First-principles data

Calculations on La<sub>2</sub>ZnSe<sub>4</sub> (#227) with r2SCAN+rVV10 yield a B/G ratio of 2.80, a longitudinal speed of sound of 3.96 km s⁻¹, a v<sub>t</sub> of 1.95 km s⁻¹, an average acoustic velocity of 2.19 km s⁻¹, a Debye temperature θ<sub>D</sub> of 210 K and a κ<sub>ph</sub>,min of 0.45 W/m-K.
Calculations on BaLuCuFeO<sub>5</sub> (#99) with r2SCAN+U yield a B/G ratio of 1.91, a longitudinal speed of sound of 5.25 km s⁻¹, a v<sub>t</sub> of 2.92 km s⁻¹, an average acoustic velocity of 3.25 km s⁻¹, a Debye temperature θ<sub>D</sub> of 414 K and a κ<sub>ph</sub>,min of 1.1 W/m-K.
With r2SCAN meta-GGA, we obtain for V<sub>3</sub>MoMn<sub>2</sub> (#123) (remark: metallic, and in good metals electrons carry most of the heat) a B/G ratio of 1.27, a longitudinal speed of sound of 5.94 km s⁻¹, a v<sub>t</sub> of 3.69 km s⁻¹, an average acoustic velocity of 4.06 km s⁻¹, a Debye temperature θ<sub>D</sub> of 506 K and a κ<sub>ph</sub>,min of 1.3 W/m-K.
Calculations on Bi<sub>2</sub>CoPdO<sub>6</sub> (#14) with r2SCAN+U yield a B/G ratio of 1.99, a longitudinal speed of sound of 4.38 km s⁻¹, a v<sub>t</sub> of 2.41 km s⁻¹, an average acoustic velocity of 2.68 km s⁻¹, a Debye temperature θ<sub>D</sub> of 346 K and a κ<sub>ph</sub>,min of 0.96 W/m-K.